Calculated properties

[DFT (r2SCAN)] Ca2Al2(B2O5)(BO3)2 (C2/c): enthalpy of formation = -2.96 eV/atom
[DFT (PBE)] Hf3Co7Be2 (R-3m): enthalpy of formation = -0.37 eV/atom
[DFT (PBEsol)] LiMgF3 (Cmcm) (remark: doubtful: it includes the strain energy of another functional's geometry): enthalpy of formation = -3.21 eV/atom
[DFT (r2SCAN)] Ba8PbP4 (I-4): enthalpy of formation = -1.04 eV/atom